Computed values

Experimentally, BaO (Fm-3m) has a cohesive energy of 235 kcal/mol (rock salt) and a density of 5.992 g/cm³. We ran r²SCAN on rock-salt BaO (Fm-3m) and found that its hull distance is 0.0 meV per atom, its cohesive energy E_c is 5.20 eV atom⁻¹ and its D_calc is 5.98 g/cc.

Experiment gives CdO (Fm-3m) a cohesive energy of 148 kcal/mol. Experiment gives CdO (cubic, Fm-3m) a density of 8150 kg/m³, or 8.15 g/cm³ (298 K). When cadmium oxide (P6_3/m) is calculated with r²SCAN, the hull distance is 167 meV per atom, the cohesive energy E_c is 3.05 eV atom⁻¹ and the D_calc is 5.42 g/cc.

When Zn2Mn(PO4)2 (P-1) is calculated with r²SCAN+U, the hull distance is 20 meV per atom and the D_calc is 4.20 g/cc.

When PbPtCrO6 (P-31c) is calculated with r²SCAN, the hull distance is 167 meV per atom, the cohesive energy E_c is 4.44 eV atom⁻¹, the D_calc is 8.78 g/cc and the heat of formation with spin-orbit effects included is -1.199 eV atom⁻¹.

When PbCeAuTe3 (P21/m) is calculated with r²SCAN+rVV10, the hull distance is 64 meV per atom, the cohesive energy E_c is 3.99 eV atom⁻¹, the D_calc is 8.29 g/cc and the heat of formation with spin-orbit effects included is -0.818 eV atom⁻¹.

We ran r²SCAN on TlGdW2O8 (C2/c) and found that its hull distance is 0.0 meV per atom, its cohesive energy E_c is 6.30 eV atom⁻¹, its D_calc is 8.74 g/cc and its heat of formation with spin-orbit effects included is -2.544 eV atom⁻¹.

When Ga(HF2)F2 (C2/c) is calculated with r²SCAN+rVV10, the hull distance is 64 meV per atom, the cohesive energy E_c is 3.94 eV atom⁻¹ and the D_calc is 3.97 g/cc.

We ran r²SCAN+U+rVV10 on CsCrGe2Br8 (P-3) and found that its hull distance is 36 meV per atom and its D_calc is 4.37 g/cc.

When C13H14Cl2N4OZn (P2/c) is calculated with r²SCAN+rVV10, the hull distance is 174 meV per atom, the cohesive energy E_c is 4.80 eV atom⁻¹ and the D_calc is 1.79 g/cc.

When Li4CeSm3S8 (R-3m) is calculated with r²SCAN, the hull distance is 11 meV per atom, the D_calc is 4.18 g/cc and the net magnetic moment excluding Sm 4f moments is 1 μB per formula unit.

Experimentally, HgCr2S4 (Fd-3m) has a density of 5.32 g/cm³ (spinel). When spinel mercury chromium sulfide is calculated with r²SCAN, the hull distance is 0.0 meV per atom, the cohesive energy E_c is 3.60 eV atom⁻¹, the D_calc is 5.27 g/cc and the heat of formation with spin-orbit effects included is -0.860 eV atom⁻¹.

When KLiMoO4 (Cc) is calculated with r²SCAN, the hull distance is 0.0 meV per atom, the cohesive energy E_c is 5.08 eV atom⁻¹ and the D_calc is 2.89 g/cc.

We ran r²SCAN+rVV10 on C6H14Cl2N2O2Pt (Pc) and found that its hull distance is 320 meV per atom, its cohesive energy E_c is 4.07 eV atom⁻¹, its D_calc is 2.56 g/cc and its heat of formation with spin-orbit effects included is -0.252 eV atom⁻¹.

We ran r²SCAN+rVV10 on Ba2LaUS6 (P21/c) and found that its hull distance is 0.0 meV per atom, its cohesive energy E_c is 5.54 eV atom⁻¹, its D_calc is 4.88 g/cc and its heat of formation with spin-orbit effects included is -2.234 eV atom⁻¹.

We ran r²SCAN on Rb3Ga2F9 (P6_3/mmc) and found that its hull distance is 28 meV per atom, its cohesive energy E_c is 4.14 eV atom⁻¹ and its D_calc is 3.96 g/cc.

When Rb2TlBiO4 (I-4) is calculated with r²SCAN, the hull distance is 99 meV per atom, the cohesive energy E_c is 3.35 eV atom⁻¹, the D_calc is 6.23 g/cc and the heat of formation with spin-orbit effects included is -1.133 eV atom⁻¹.